r²SCAN run on Ag5Zn2Ga2 (P-1) finished: unit cell volume = 147.5 Å³, number of formula units Z = 1
PET-MAD-S 1.6 (machine-learned potential) run on Mg6SiSn (Amm2) finished: unit cell volume = 338.7 Å³, number of formula units Z = 2, volume per atom = 21.17 Å³
r²SCAN run on Au3Si (I4/mmm) finished: unit cell volume = 136.0 Å³, number of atoms in the cell = 8, volume per atom = 17.00 Å³
r²SCAN run on Li2YPuO6 (R-3) finished: unit cell volume (hexagonal axes, 30 atoms) = 371.7 Å³, volume per atom = 12.39 Å³